{"formula": "B2 FeCo", "sg": "Pm-3m, No. 221", "xc": "r2SCAN+DMFT at 600 K with a fixed double counting", "relative DMFT spectral weight of the magnetic ions at the poorer gap edge (taken as 0 for no gap or a gap set by a wide band) [%]": 0.00, "site-averaged persistent magnetic moment μ_Fe in DMFT [Bohr magnetons]": 2.37}
{"formula": "Sc4SeS2", "sg": "R-3m, No. 166", "xc": "r2SCAN", "bare intraband plasma frequency ħω_p [eV]": 1.55, "lowest principal unscreened plasma frequency [eV]": 1.25, "lowest-energy plasmon [eV]": 18.35, "−ε′/ε″ (633 nm)": 0.69, "solar absorptance of an opaque sample [%]": 46, "visible transmittance T_vis at a film thickness of 10 nm [%]": 52}
{"formula": "Pd2HfO6", "sg": "Pmn21, No. 31", "xc": "r2SCAN", "density [g/cm^3]": 7.74, "atomisation energy per atom [eV per atom]": 5.05}
{"formula": "Sc3Ag2", "sg": "I4/mmm, No. 139", "xc": "r2SCAN", "bare intraband plasma frequency ħω_p [eV]": 3.40, "lowest principal unscreened plasma frequency [eV]": 1.57, "lowest-energy plasmon [eV]": 11.39, "−ε′/ε″ (633 nm)": 0.13, "solar absorptance of an opaque sample [%]": 43, "visible transmittance T_vis at a film thickness of 10 nm [%]": 37}